Calculated properties

In<sub>2</sub>La<sub>5</sub>Th [I4/mmm] | r2SCAN | net magnetic moment: 0.00 μB per formula unit
Al<sub>7</sub>Ni<sub>3</sub>O<sub>24</sub>Yb<sub>6</sub> [R-3c] | r2SCAN+U (remark: the magnetic order is undecided) | net magnetic moment: 3.00 μB per formula unit